{"compound": "Ge₉C", "space_group": "R3m", "method": "HSE06", "cell volume V (hexagonal axes) [Å³]": 622.6, "number of atoms in the cell": 30}